r2SCAN+rVV10 with HSE06 band edges gives P213 RuSi(100) on Fm-3m SrTe(100) a valence band offset E$_v$(RuSi) − E$_v$(SrTe) of 0.47 eV and a conduction band offset E$_c$(RuSi) − E$_c$(SrTe) of -1.03 eV. r2SCAN+rVV10 predicts that W2SeS3 (P-6m2) has a calculated bandgap energy of 1.07 eV.